According to r2SCAN, La₂SrC₆ (P2₁) has a lattice thermal conductivity along the most conductive direction at 300 K (BTE, r2SCAN) of 3.36 W/m-K.

At the r2SCAN+rVV10 with HSE06 band edges level, hexagonal AlTi₄N₃(0001)/tetragonal LaCuOSe(101) (remark: this method failed a lab check: a barrier's change between two metals on one substrate) shows a ΦBn of 0.727 eV and a ΦBp of 1.90 eV.

According to HSE06, cubic boracite Mg₃B₇O₁₃Cl has a theoretical smallest direct band-gap energy Eg,dir of 7.98 eV and a theoretical E_gap with SO coupling of 7.98 eV.

At the HSE06 level, UTlRbO₄ (I4mm) shows a theoretical energy band gap of 3.74 eV.